{"compound": "Pt3CuO6", "space_group": "Cmmm", "method": "r2SCAN+U", "m(Cu) [Bohr magnetons]": 0.62}
{"compound": "amorphous Mg-Al-Si-O (cation ratio Mg:Al:Si = 50:40:10)", "method": "r2SCAN+rVV10", "remark": "a learned potential made the glass; this method failed its lab check; its conductivities tend to be low", "AF thermal conductivity at 100 K [W m-1 K-1]": 0.608, "AF thermal conductivity at 150 K [W m-1 K-1]": 0.928, "AF thermal conductivity at 200 K [W m-1 K-1]": 1.15, "AF thermal conductivity at 250 K [W m-1 K-1]": 1.31, "AF thermal conductivity at 400 K [W m-1 K-1]": 1.56, "AF thermal conductivity at 500 K [W m-1 K-1]": 1.64}
{"compound": "Li2Sn", "space_group": "Cmcm", "method": "r²SCAN", "interband contribution to ε_2 at 3 eV": 17, "interband contribution to ε_2 at 5 eV": 4.2}
{"compound": "Zr6ZnBi2", "space_group": "P-62m", "method": "r²SCAN", "formation energy from the elements [eV/atom]": -0.42}
{"compound": "Mg2SiSe4", "space_group": "Pnma", "system": "Se-site vacancy (V_Se), 8d site (0.17, 0.52, 0.25)", "method": "r2SCAN with HSE06 band edges", "remark": "further charges may be stable", "zero-phonon line energy E_ZPL for capture of an electron by the defect with charge +1 [eV]": 1.87, "reorganization energy for electron capture by the q = +1 defect [eV]": 1.03, "mean energy of the phonons coupled to electron capture by a center of charge +1 [meV]": 33, "lower limit of the Huang-Rhys parameter for electron capture at q = +1": 31.3, "configuration-coordinate crossing-point barrier for electron capture by the +1 charge state [eV]": 0.17, "vertical emission energy for radiative electron capture by the +1 state [eV]": 0.83}
{"compound": "TlZrS2F", "space_group": "P21/m", "method": "r²SCAN", "ΔE_hull [meV/atom]": 20, "E_coh [eV/atom]": 4.88, "mass density [g/cm³]": 5.25, "ΔE_f with SOC [eV/atom]": -1.933}
{"compound": "alpha-quartz SiO2", "space_group": "P3_221", "system": "defect pair of substitutional C on the Si site and substitutional C on the Si site (C_Si–C_Si)", "method": "HSE", "remark": "C_Si–C_Si(0) may not be converged", "association energy (energy cost of separating the pair) for E_F = E_v + E_g/2 [eV]": -0.57, "association energy (energy cost of separating the pair) for neutral defects [eV]": -0.57}
{"compound": "RbCs2H3", "space_group": "I4/mmm", "method": "r2SCAN+rVV10", "conduction-band effective mass [mₑ]": 0.54}
{"compound": "Sn2PtCa2", "space_group": "C2/m", "method": "r²SCAN", "interband contribution to ε_2 at 0.5 eV": 28, "interband contribution to ε_2 at 0.75 eV": 20, "interband contribution to ε_2 at 1 eV": 15, "interband contribution to ε_2 at 1.25 eV": 14, "interband contribution to ε_2 at 1.5 eV": 16, "interband contribution to ε_2 at 2 eV": 13}
{"compound": "KSrMg4", "space_group": "F-43m", "method": "r²SCAN", "formation energy from the elements [eV/atom]": 0.04}
{"compound": "Rb3SrCa2Cl9", "space_group": "P-3m1", "method": "r2SCAN+rVV10", "E(VB) − E(VB−1) [eV]": 0.00}
{"compound": "Rb4Ce3ThS8", "space_group": "R-3m", "method": "r2SCAN+rVV10", "abs(m_spin) on Ce (SOC) [Bohr magnetons]": 1.03}
{"compound": "P6/mmm TaB2(10-12) on P4/nmm BaHBr(001)", "method": "r2SCAN+rVV10", "remark": "this method failed a lab check: work of separation", "work of separation (WoS) [J m-2]": 0.79}
{"compound": "RhNi8Fe2", "space_group": "C2/m", "method": "r²SCAN", "net magnetic moment μ [μB per atom]": 1.14}
{"compound": "GaB2N2P", "space_group": "I-4m2", "method": "TASK", "remark": "doubtful", "conduction-band effective mass [mₑ]": 0.46}
{"compound": "RbYLuF7", "space_group": "Amm2", "method": "HSE12", "calculated band gap [eV]": 9.36}
{"compound": "AgCaP", "space_group": "P-62m", "method": "r²SCAN", "phonon band center [cm⁻¹]": 166, "Debye temp. (from avg. phonon frequency) [K]": 319, "largest gap in the phonon spectrum [cm⁻¹]": 0, "zero-point vibrational energy [meV/atom]": 30.9, "specific heat at constant volume at 298 K [J/(g K)]": 0.393}
{"compound": "Ca2Zn2GeSn", "space_group": "P-6m2", "method": "PET-OMat-S (machine-learned potential)", "bulk modulus [GPa]": 45}
{"compound": "Au2Sr", "space_group": "P6/mmm", "method": "r²SCAN", "elastic shear modulus [GPa]": 18.3, "modulus of elasticity [GPa]": 49.7, "Poisson's coefficient ν": 0.36, "mass density [g/cm³]": 10.5, "bulk modulus of elasticity [GPa]": 51.0, "A^U": 1.1}
{"compound": "Ni5CrC2N2", "space_group": "Cm", "system": "pressure: 1.5 GPa", "method": "GGA-PBEsol", "average volume per atom [Å³/atom]": 8.5}
{"compound": "Al2CuPt", "space_group": "I4/mmm", "method": "rVV10", "lowest q = 0 optical phonon frequency ν_opt (minus sign if imaginary) [cm⁻¹]": 91.73}
{"compound": "Ir3Si7", "space_group": "Im-3m", "system": "(211) surface plane, terminated by 4 Si, with 2 Si beneath, from the bulk band edges", "method": "HSE", "CBM depth below vacuum [eV]": 4.32}
{"compound": "Zr3HfSi4", "space_group": "Pm", "method": "r²SCAN", "worst-axis ρ_0λ [×10⁻¹⁶ Ω m²]": 34.5}
{"compound": "Pm2O3", "space_group": "P-3m1", "system": "absolute temperature 300 K", "method": "r²SCAN", "third- to second-order force ratio F_3/F_2 in percent at classical thermal displacements": 15, "percent of heat-carrying phonon scattering due to four-phonon processes": 13, "percentage of lattice thermal conductivity from wave-like tunnelling": 5}
{"compound": "AlInZnTeSe3", "space_group": "P1", "system": "valence-band holes", "method": "HSE06 with spin–orbit coupling", "maximum PF/τ at 300 K [×10¹⁰ W/(m K² s)]": 9.5, "maximum PF/τ at 600 K [×10¹⁰ W/(m K² s)]": 29, "maximum PF/τ at 900 K [×10¹⁰ W/(m K² s)]": 47}
{"compound": "ZnNi2La3", "space_group": "P2_1/c", "method": "r²SCAN", "average net Bader charge per La atom [e]": 1.00, "average net Bader charge per Ni atom [e]": -1.30, "average net Bader charge per Zn atom [e]": -0.40}
{"compound": "AgBaTeF", "space_group": "P4/nmm", "system": "substitutional Zn on the Ag site (Zn_Ag), 1 out of 8", "method": "WC", "remark": "doubtful: it includes the strain energy of another functional's geometry", "energy of substitution [eV]": 1.25}
{"compound": "TcSc6O12", "space_group": "R-3", "method": "r²SCAN", "conduction-band effective mass [mₑ]": 7.40}
{"compound": "Ca2SiAl", "space_group": "Cmcm", "method": "r²SCAN", "ρ(300 K) [μΩ cm]": 38.0}
{"compound": "Sn2PbHgS3Se", "space_group": "Pm", "method": "GGA-PBEsol", "calculated band gap [eV]": 0.00}
{"compound": "WV2P3", "space_group": "Pmc2_1", "method": "r²SCAN", "average volume per atom [Å³/atom]": 13.7}
{"compound": "Al2Te5", "space_group": "C2/m", "system": "at 300 K", "method": "r2SCAN+rVV10", "third- to second-order force ratio F_3/F_2 in percent at classical thermal displacements": 18, "percent of heat-carrying phonon scattering due to four-phonon processes": 12, "percentage of lattice thermal conductivity from wave-like tunnelling": 2}